First-principles data

Calculations on Sb2Se2S [Pnma, no. 62] (light: sun, lifetime: 1, gap: HSE06, bands: semilocal) with a photovoltaic cell's simulation (drift-diffusion, with HSE06's gap and AMSET on r2SCAN's bands) yield a solar-to-electric conversion efficiency of 13.9 %, an open-circuit voltage (V_OC) in sunlight of 0.82 V, a short-circuit current density J_sc normalized to solar irradiance of 217 mA/W and a fill factor (FF) under sunlight of 78 %.

Calculations on ZnAl2SnAs4 [I-42m] (light: sun, lifetime: 1, gap: HSE06, bands: hse06) with a photovoltaic cell's simulation (drift-diffusion, with HSE06's gap and carriers and r2SCAN's spectrum) yield a solar-to-electric conversion efficiency of 18.6 %, an open-circuit voltage (V_OC) in sunlight of 0.87 V, a short-circuit current density J_sc normalized to solar irradiance of 268 mA/W and a fill factor (FF) under sunlight of 80 %.